Computed values

formula, space group, theory, remark, result
MgHgZnS3, Imm2, PBEsol, -, formation energy -0.80 eV per atom
La6ZnGe2S14, P3, r2SCAN, without LO-TO splitting, highest zone-center phonon 426 cm⁻¹